{"formula": "ZnIn2Se4", "sg": "Fd-3m", "xc": "PBE+D4", "unit cell volume [Å³]": 1403, "number of atoms in the cell": 56}
{"formula": "Ta5AlSb2", "sg": "I4/mcm", "xc": "r²SCAN+rVV10", "conventional cell volume [Å³]": 574.7, "number of formula units Z": 4}
{"formula": "LaIrTe", "sg": "F-43m", "xc": "DFT (r2SCAN)", "conventional cell volume [Å³]": 310.0, "number of formula units Z": 4, "volume per atom [Å³]": 25.83}
{"formula": "HfTiNbZn", "sg": "P4mm", "xc": "mBEEF", "unit cell volume [Å³]": 69.49, "number of formula units Z": 1}
{"formula": "CuAgCdSiS2Te2", "sg": "C2", "xc": "HISS+SOC", "cell volume (16 atoms) [Å³]": 398.7, "volume per atom [Å³]": 24.92}
{"formula": "CsRbSn2Cl6", "sg": "P4/mmm", "xc": "SevenNet-0+D3(BJ) (machine-learned potential)", "volume of the conventional unit cell [Å³]": 340.0, "number of formula units Z": 1, "volume per atom [Å³]": 34.00}
{"formula": "HgCl", "sg": "I4/mmm", "xc": "r²SCAN+D3(BJ)", "conventional cell volume (8 atoms) [Å³]": 218.0, "volume per atom [Å³]": 27.25}
{"formula": "Na2MnSnI6", "sg": "R3", "xc": "hybrid DFT (HSE06)", "unit cell volume (hexagonal axes, 30 atoms) [Å³]": 1134, "volume per atom [Å³]": 37.80}